Computed values

Compound; Space group; Functional; Mean interband ε2 from 800 to 2500 nm
Ag6Au; R-3m; r²SCAN; 11
PrIr3B2; P6/mmm; r²SCAN; 25
MoNi; Cmcm; r²SCAN; 52
VWPd6; P-6m2; r²SCAN; 45
Ta5Ge3C; P63/mcm; r²SCAN; 44
Sc4PdCuGa2; R-3m; r²SCAN; 21
Ti3NbZn2; P4/mmm; r²SCAN; 47
Ag2Au8Zn; C2/m; r²SCAN; 28